| Compound | Space group | Functional | Result |
|---|---|---|---|
| LiC₅H₃O₄N₂·H₂O | No. 1 | HSE06 hybrid DFT | electronic contribution to the dielectric constant 2.63; optical refractive index 1.62; optical anisotropy Δn 0.333; normal-incidence reflectance below the band gap 0.056; electronic dipole polarizability 13.8 Å³ per formula unit |
| Bi2Pd(SeO3)4 | P21/c | r2SCAN meta-GGA | electronic contribution to the dielectric constant 4.24; vibrational part of the static dielectric constant 13.1; optical refractive index 2.06; optical anisotropy Δn 0.139; normal-incidence reflectance below the band gap 0.120; electronic dipole polarizability 37.2 Å³ per formula unit |
| hexagonal potassium bismuthide | No. 194 | HSE06 hybrid DFT | electronic contribution to the dielectric constant 7.30; optical refractive index 2.70; optical anisotropy Δn 0.148; normal-incidence reflectance below the band gap 0.211; electronic dipole polarizability 28.5 Å³ per formula unit |
| BaMgPF | P4/nmm | r2SCAN meta-GGA | electronic contribution to the dielectric constant 5.08; vibrational part of the static dielectric constant 8.17; optical refractive index 2.25; optical anisotropy Δn 0.283; normal-incidence reflectance below the band gap 0.148; electronic dipole polarizability 12.2 Å³ per formula unit |